DFT results

AgCuSn₂ (space group P4/mmm, #123) / PBEsol / volume of the conventional unit cell (Z = 1) 77.94 Å³
Ti₇Cr (space group I4/mmm, #139) / HSE06 / cell volume (Z = 2) 261.0 Å³
Mg₃(BO₃)₂ (space group R-3c, #167) / r²SCAN / unit cell volume (hexagonal axes) 608.5 Å³ / number of formula units Z 6 / volume per atom 9.220 Å³
Co2CuAl4 (space group R-3m) / r²SCAN / cell volume (hexagonal axes, Z = 3) 271.3 Å³ / volume per atom 12.92 Å³
In2Al3As4P (space group R3m) / r²SCAN / volume of the conventional unit cell (hexagonal axes) 734.7 Å³ / number of formula units Z 3 / volume per atom 24.49 Å³
Ni₂AgAl₅ (space group Imm2, #44) / PBEsol / unit cell volume (Z = 2) 222.5 Å³
Mg₃SeTe₂ (space group Imm2, #44) / PBEsol / unit-cell volume (12 atoms) 369.5 Å³
NaAuTe (space group Pnma) / r2SCAN+rVV10 / volume of the conventional unit cell (12 atoms) 332.0 Å³ / volume per atom 27.67 Å³
Sr₂Zr₂N₂S₃ (space group C2/m, #12) / r²SCAN / volume of the unit cell 387.0 Å³ / number of formula units Z 2
Li₄P₂S₆ (space group P-31m, #162) / HSE06+D3 / unit-cell volume 194.3 Å³ / number of atoms in the cell 12
TaMo₃ (space group Fm-3m, #225) / EAM (force field) / volume of the conventional unit cell (Z = 4) 257.5 Å³
W₅Se₂ (space group I4/mmm, #139) / r2SCAN+D3(BJ) / unit cell volume (Z = 2) 241.4 Å³ / volume per atom 17.24 Å³
rutile VO₂ (space group P4₂/mnm, #136) / PBEsol / unit-cell volume 57.76 Å³ / number of atoms in the cell 6 / volume per atom 9.627 Å³
Na₃ScBr₆ (space group R-3, #148) / r2SCAN+rVV10 / unit cell volume (hexagonal axes, 30 atoms) 855.0 Å³
Au₆Sn₂Ge (space group C2/m, #12) / r²SCAN / volume of the unit cell 379.8 Å³ / number of atoms in the cell 18
Ta₂NbW₉ (space group Immm, #71) / r²SCAN / volume of the conventional unit cell 391.4 Å³ / number of atoms in the cell 24
HfTi3Ge2 (space group I4mm) / optB88-vdW / cell volume 206.0 Å³ / number of formula units Z 2 / volume per atom 17.17 Å³
Mg2WO5 (space group Cmcm) / r²SCAN / unit cell volume (Z = 4) 382.9 Å³ / volume per atom 11.97 Å³
PbMoCSn (space group Pmm2) / PET-OMAD-S (machine-learned potential) / volume of the unit cell 86.52 Å³ / number of formula units Z 1
alpha-Al / PBE / unit-cell volume 65.83 Å³ / number of atoms in the cell 4
MgSn₃ (space group Pm-3m, #221) / PBEsol / volume of the conventional unit cell 99.87 Å³ / number of formula units Z 1 / volume per atom 24.97 Å³
Cs₂MnI₆O₁₈ (space group R-3, #148) / PBE+U / volume of the unit cell (hexagonal axes, Z = 3) 1448 Å³
Ge₂HfSiO₆ (space group P4/mmm, #123) / MACE-MPA-0 (machine-learned potential) / unit-cell volume (10 atoms) 119.7 Å³ / volume per atom 11.97 Å³
ordered In₀.₅Ga₀.₅N (space group P-4m2, #115) / PET-OMat-S (machine-learned potential) / cell volume V 55.25 Å³ / number of atoms in the cell 4